DFT results

Within DFT (r2SCAN), Ca7Ni4Ge13 [P4/m] is found to have a N(EF) of 0.42 per eV per atom.

F-43m SiGe(110) on Pnnm InS(100) was studied in r²SCAN+rVV10 with HSE06 band edges, where its barrier height for holes going from SiGe to InS equals 1.56 eV and its barrier height for electrons going from InS to SiGe equals 0.68 eV.